First-principles data

formula & symmetry & method & result \\
\hline
cubic Pd-Cu-Ni-Sn compound PdCuNiSn & F$\bar{4}$3m & vdW-DF & cell volume 254.7 Å³; number of atoms in the cell 16 \\
tetragonal iron antimonide Fe$_2$Sb & P4/nmm & HSE06 hybrid DFT & unit cell volume (6 atoms) 100.9 Å³; volume per atom 16.82 Å³ \\